DFT results

formula; symmetry; functional; remark; result
BaAgZn₆; #123; PET-OMat-S (machine-learned potential); doubtful: the cell is unstable against strain in DFT; "C11 72.89 GPa; C12 19.26 GPa; C13 38.24 GPa; C33 60.00 GPa; C44 0.22 GPa"
PdH; #225; vdW-DF2; from a calculation that gave no moduli; "C11 118 GPa; C12 129 GPa; C13 129 GPa; C33 118 GPa; C44 43.3 GPa; C66 43.3 GPa"